First-principles data

Nb5MoRu2 [I4/mmm]
functional: r²SCAN
R at λ = 450 nm: 61 %
R at λ = 550 nm: 68 %
R at λ = 633 nm: 68 %
R at λ = 650 nm: 68 %

MgIrGe [Pnma]
functional: r²SCAN
NN Ir–Ge separation: 2.44 Å
NN Mg–Ge separation: 2.79 Å

La5Ir2Ge5 [C2/m]
functional: r²SCAN
occupation n_5d per La atom: 2.0
mean energy of the filled lanthanum 5d states measured from the Fermi level: -2.29 eV
occupation n_4f per La atom: 0.2
mean energy of the filled lanthanum 4f states measured from the Fermi level: -1.43 eV
occupation n_5d per Ir atom: 8.0
mean energy of the filled iridium 5d states measured from the Fermi level: -2.64 eV

GeSe on MoSi2N4
functional: HSE06 with r²SCAN's spin-orbit shift
calculated Eg(MoSi2N4): 2.40 eV
calculated Eg(GeSe): 1.82 eV

Hf3TiSe5Te3 [P3m1]
functional: rVV10
mean atomic volume: 27 Å³/atom

chalcopyrite AgInSe2 [I-42d]
functional: r²SCAN+rVV10
effective mass of holes in the a–b plane: 0.76 m0
m*h,∥c: 0.31 m0

Ca3SiO5 [P6_3mc]
functional: r²SCAN shifted to the HSE06 gap
threshold energy for direct absorption of 1 per micrometer: 5.70 eV
calculated blueshift of the absorption onset from the bandgap: 1.34 eV
threshold energy for direct absorption of 10 per micrometer: 7.17 eV
direct absorption coefficient at 589 nm: 0.00 per μm
maximum theoretical PV efficiency for a 0.5-micrometer-thick absorber (direct absorption only): 0.0 %

TaNb2 [Cmcm]
functional: r²SCAN
mean atomic volume: 18 Å³/atom